ZnSe (space group P6$_3$/mmc) by DFT-PBEsol -> volume of the conventional unit cell (4 atoms) 73.92 Å³
BaEuIr$_2$Ge$_6$ (space group Amm2) by DFT-PBEsol -> conventional cell volume (Z = 2) 400.0 Å³
spinel CuRh$_2$S$_4$ by DFT (LDA) -> unit cell volume 895.4 Å³, number of atoms in the cell 56
ZnGa$_2$Se$_3$S (space group Cm) by hybrid DFT (HSE06) -> unit cell volume 329.1 Å³, number of formula units Z 2
SnAsSe (space group Pnna) by r2SCAN+D3(BJ) -> volume of the unit cell (24 atoms) 701.4 Å³, volume per atom 29.23 Å³
Bi$_2$Mo$_2$O$_9$ (space group P2$_1$/c) by SCAN -> unit cell volume 1532 Å³, number of formula units Z 8, volume per atom 14.73 Å³
AgCaCoH$_6$ (space group F$\bar{4}$3m) by DFT-PBEsol -> volume of the conventional unit cell 298.6 Å³, number of atoms in the cell 36, volume per atom 8.295 Å³
MgSiAs$_2$ (space group Pna2$_1$) by DFT-PBE -> volume of the conventional unit cell 386.8 Å³, number of formula units Z 4
Sn$_7$Ge$_5$Si$_2$ (space group Cm) by GFN1-xTB (tight binding) -> cell volume V 783.3 Å³, number of formula units Z 2, volume per atom 27.97 Å³
NaTaN2 (space group R-3m) by PET-OMAD-S (machine-learned potential) -> unit-cell volume (hexagonal axes, 12 atoms) 142.1 Å³, volume per atom 11.84 Å³
InMo$_3$Re$_3$Te$_8$ (space group R3) by r2SCAN+rVV10 -> unit cell volume (hexagonal axes) 1127 Å³, number of atoms in the cell 45
Ca6N3ClF2 (space group P-3m1) by DFT (r2SCAN) -> unit cell volume 197.6 Å³, number of atoms in the cell 12
TiMoC$_2$ (space group R$\bar{3}$m) by DFT-PBEsol -> volume of the unit cell (hexagonal axes, Z = 6) 237.6 Å³, volume per atom 9.900 Å³
AgCd$_3$ (space group Pm$\bar{3}$m) by DFT (r2SCAN) -> unit cell volume 79.44 Å³, number of formula units Z 1
Ta$_2$Al$_3$ (space group Fdd2) by PET-OMAD-S (machine-learned potential) -> volume of the unit cell (Z = 8) 634.6 Å³
Fe2F5·2H2O (space group Imma) by r2SCAN+U -> unit-cell volume (Z = 4) 538.7 Å³
Cd$_3$ZnSTe$_3$ (space group R3m) by r2SCAN+D3(BJ) -> unit cell volume (hexagonal axes) 729.5 Å³, number of formula units Z 3, volume per atom 30.40 Å³
CaLaIn$_4$ (space group Imm2) by PET-MAD-S 1.6 (machine-learned potential) -> unit cell volume (Z = 2) 327.1 Å³, volume per atom 27.26 Å³
HfZrCSi (space group Pmc2$_1$) by MACE-MPA-0 (machine-learned potential) -> volume of the unit cell (Z = 2) 115.6 Å³
SnPb$_2$ZnSeTe$_3$ (space group Pm) by hybrid DFT (HSE06) -> volume of the unit cell 258.1 Å³, number of atoms in the cell 8
Si$_3$Ge$_2$Sn (space group P3m1) by GFN1-xTB (tight binding) -> unit cell volume (Z = 1) 144.7 Å³, volume per atom 24.12 Å³
Ga$_2$Al$_4$PAs$_5$ (space group P3m1) by DFT-PBEsol -> unit-cell volume (Z = 1) 269.1 Å³, volume per atom 22.42 Å³
InGaNAs (space group Pmc2$_1$) by DFT (r2SCAN) -> unit cell volume 149.4 Å³, number of formula units Z 2, volume per atom 18.67 Å³
Li$_2$TlCuO$_3$ (space group P3m1) by DFT (r2SCAN) -> volume of the conventional unit cell 87.50 Å³, number of formula units Z 1, volume per atom 12.50 Å³